Calculated properties

crystal, system, functional, remark, donor ionisation energy EC − ED calculated with HSE06 [eV], deepest defect transition level measured from the nearer of the VBM and CBM (HSE06) [eV]
rhombohedral samarium oxide fluoride, Cl replacing O, the study of a defect in HSE06 (with r2SCAN's lattice and size correction), 4f levels left out, 0.91, 0.91